First-principles data

According to r2SCAN, RbGaH2AsO4F3 in C2/c has a static ε_r of 6.3.
According to r2SCAN, ordered Sc0.5In0.5N in Pmmn, no. 59 (-3% [001] uniaxial strain) has a strain energy E_s of 11.51 meV per atom and a uniaxial stress (tension positive) of -10.18 GPa.
At the HSE06 level, calcium actinium aluminum sulfide (CaAcAlS4) in P21/m, no. 11 shows a computed band gap of 2.77 eV.
At the r2SCAN+rVV10 level, the BN(0001) [P63/mmc]/HgCdTe2(001) [P-4m2] [zincblende (100)] interface shows an interface separation energy of 0.274 J m-2, a closest atomic contact across the interface of 3.48 Å and an interface dipole potential step ΔV of -0.252 eV.
According to HSE06+D3, thallium bismuth telluride in R3m, no. 160 has a formation energy ΔE_cp relative to the most competing phases of 23 meV per atom.
At the r2SCAN with HSE06 band edges level, Nb vacancy in Mg2NbN3 in C2/c (in the growth that favours it most) (remark: further charges may be stable) shows a defect formation energy E^f for a mid-gap Fermi level of 6.00 eV.
According to r2SCAN, Sc6AsS5 in C2/m, no. 12 has an ε′(633 nm) of -2.8 and an imaginary part of the relative permittivity at 633 nm of 2.2.
At the r2SCAN level, intermetallic MnFeGa2 in I4/mmm, no. 139 shows a cell volume per atom of 13.4 Å³/atom.
According to r2SCAN+SOC, intermetallic Fe2HfSn in Fm-3m, no. 225 has a magnetocrystalline anisotropy constant of 3.65 MJ/m³ and a magnetocrystalline energy of 0.71 meV per magnetic atom.
At the LDA level, intermetallic Mg4NiPdAl2 in P-6m2, no. 187 (periodic 1/1 multilayer) shows a density of states within about 0.4 eV of the Fermi energy of 0.342 states/eV per atom.
At the HSE06 level, the (110) face of bismuth molybdenum oxide (Bi2MoO6) in Cmce, no. 64 (O-terminated, with Bi, O and MoO2 beneath, from the bulk band edges) shows a surface ionization energy of 7.50 eV.
According to r2SCAN, gold tin antimonide (AuSnSb) in P3m1, no. 156 (under 6 GPa pressure) has a volumetric strain of -7.093 %.
According to HSE06+BSE, Mg7HgO8 in Pmmm has a binding energy of the lowest zero-momentum exciton of 0.992 eV and a RI at 589 nm (incl. excitons) of 1.937.
According to r2SCAN, Hf2Zr4CoSn2 in Amm2 has a lowest Γ-point phonon frequency excluding acoustic modes (imaginary reported as negative) of 75.42 cm⁻¹.
At the HSE06 level, Mn2As in P4/nmm shows a lowest Γ-point phonon frequency excluding acoustic modes (imaginary reported as negative) of 86.57 cm⁻¹.
According to rSCAN, Hf4AlSiC2 in P-6m2 has an E_form of -0.85 eV atom⁻¹.
According to r2SCAN with HSE06 band edges, C at the P position (C_{P}) in Ba3BO3P in P63/mmc, no. 194 has a FWHM at 300 K of the luminescence from hole capture by a centre of charge -1 of 0.46 eV.
According to HSE06, Nb4Ta4Ag7RbO24 in I4mm, no. 107 has a net spin moment of 0.00 μ_B/atom.
According to r2SCAN+rVV10, the (201) face of cesium palladium hydride (Cs2PdH4) in P42/mnm, no. 136 (H-terminated, with a half-occupied layer of Cs, H and Pd beneath) has a γ_surf of 0.22 J m-2.
At the r2SCAN level, YZrFe6B4 in Pmmm shows a bare plasma frequency ω_pl of 4.19 eV, a r.m.s. Fermi speed of 3.90 ×10⁵ m/s, a ρ_0λ product of 12.8 ×10⁻¹⁶ Ω m², a min. plasma freq. of 3.05 eV, a maximum Drude plasma frequency of 5.83 eV and a ρλ along the most favorable axis of 7.97 ×10⁻¹⁶ Ω m².
At the r2SCAN level, intermetallic LaRhCu2 in Pmmn, no. 59 (remark: metallic, and in good metals electrons carry most of the heat) shows a B/G ratio of 3.39, a longitudinal elastic wave velocity (v_l) of 3.91 km/s, a transverse speed of sound of 1.80 km/s, a Debye velocity of 2.03 km/s, a Debye temperature of 231 K and a theoretical minimum κ_L of 0.61 W/m-K.
In the lab, unstrained Sn (β-Sn, I41/amd) shows a highest zone-centre phonon of 132.5 cm⁻¹ (Γ5 mode, neutron scattering). At the PET-OMAD-S (machine-learned potential) level, β-tin (-2% equibiaxial strain in (110)) (remark: without LO-TO splitting) shows a maximum zone-center phonon frequency (no LO-TO splitting) of 133 cm⁻¹.
At the r2SCAN level, Sr2Au3Al6 in P-62m shows a mean atoms-in-molecules (AIM) basin volume for Sr of 18.4 Å³, a mean atoms-in-molecules (AIM) basin volume for Au of 36.8 Å³ and a mean atoms-in-molecules (AIM) basin volume for Al of 14.6 Å³.
According to r2SCAN, Ca6GaSb2 in P-62m has a mean Ga spin moment together with the spin it induces in its surroundings of 0.05 Bohr magnetons.
According to r2SCAN, the (11-1) face of Mg2Ge2As3P in C2, no. 5 has a γ_surf of 0.70 J m-2.
At the HSE06 level, intermetallic ZrTaGa in Imma, no. 74 shows a cell volume per atom of 18.8 Å³/atom.
According to PBEsol, CuSrTeF in P4/nmm, no. 129 (-2.4% [100] uniaxial strain) has a static ε_r of 13.1.
At the r2SCAN level, non-crystalline Zr-doped Ta2O5 (10 cation % Zr) (remark: a learned potential made the glass) shows an ε(0) of 20.421.
At the r2SCAN level, barium neodymium zinc sulfide (BaNd2ZnS5) in I4/mcm, no. 140 shows a Fröhlich α (electrons) of 1.56, an electron-polaron binding energy E_b of 51 meV, a conduction-band polaron mass of 0.63 mₑ, a dimensionless Fröhlich hole–phonon coupling constant of 1.95, a polaron binding energy for holes of 64 meV and a hole effective mass including the polaron correction of 1.1 mₑ.
At the LDA level, intermetallic TiRhCoCd in F-43m, no. 216 shows a density of states within about 0.4 eV of the Fermi energy of 0.486 states/eV per atom.
At the HSE06 level, cadmium scandium nitride (CdSc3N) in Pm-3m, no. 221 shows a cell volume per atom of 17.7 Å³/atom.
According to r2SCAN and r2SCAN+rVV10, LaKGeS4 in P21, no. 4 (remark: signs depend on the cell's orientation) has an electronic contribution to the Pockels coefficient r22 of -1.02 pm/V, an electronic contribution to the Pockels coefficient r12 of 0.39 pm/V, an electronic contribution to the Pockels coefficient r32 of 0.42 pm/V, an electronic contribution to the Pockels coefficient r61 of 0.40 pm/V, an electronic contribution to the Pockels coefficient r52 of 0.02 pm/V and an electronic contribution to the Pockels coefficient r43 of 0.33 pm/V.